Task: estimate the r2SCAN, harmonic result for Zr2NiSi (P21/m).
Answer: r2SCAN first phonon gap ω_top/ω_bottom (no gap = 1) 1.47, E_ZPE (r2SCAN) 35.8 meV atom⁻¹ and entropy of lattice vibrations at 298 K at the r2SCAN level 120.4 J/(mol K)